DFT results

crystal; space group; case; theory; result
tetragonal Ti₄CO; I4̄m2; spin-orbit: if heavy; DFT (r2SCAN); electrical resistivity of a square nanowire 8 nm wide at room temperature (r2SCAN, with any SOC correction) 76.5 μΩ cm
tetragonal GaCd₃O₄; I4̄2m; -; DFT (r2SCAN); "electrical resistivity of a square nanowire 8 nm wide at room temperature (r2SCAN, with any SOC correction) 63.4 μΩ cm; electron transport relaxation time τtr at room temperature (Drude model, r2SCAN, incl. any SOC correction) 13.8 fs; r2SCAN Ziman electron-phonon resistivity at 77 K, SOC-corrected where applicable 4.43 μΩ cm; r2SCAN plasma energy including any spin-orbit correction 3.61 eV; r2SCAN phonon-limited temperature coefficient of resistivity α at room temperature with any correction for spin-orbit coupling 0.390 % per K; resistivity anisotropy ρ_max/ρ_min (r2SCAN, with any spin-orbit correction) 1.09"
Sc2B2Se; R-3m; spin-orbit: if heavy; DFT (r2SCAN); electrical resistivity of a square nanowire 8 nm wide at room temperature (r2SCAN, with any SOC correction) 48.0 μΩ cm
trigonal VNbGeC; P3̄m1; -; DFT (r2SCAN); "electrical resistivity of a square nanowire 8 nm wide at room temperature (r2SCAN, with any SOC correction) 42.1 μΩ cm; electron transport relaxation time τtr at room temperature (Drude model, r2SCAN, incl. any SOC correction) 8.6 fs; r2SCAN Ziman electron-phonon resistivity at 77 K, SOC-corrected where applicable 2.92 μΩ cm; r2SCAN plasma energy including any spin-orbit correction 4.32 eV; r2SCAN phonon-limited temperature coefficient of resistivity α at room temperature with any correction for spin-orbit coupling 0.426 % per K; resistivity anisotropy ρ_max/ρ_min (r2SCAN, with any spin-orbit correction) 1.49"
hexagonal Nb₂ZrY₂B₁₀; P6mm; spin-orbit: if heavy; DFT (r2SCAN); electrical resistivity of a square nanowire 8 nm wide at room temperature (r2SCAN, with any SOC correction) 28.5 μΩ cm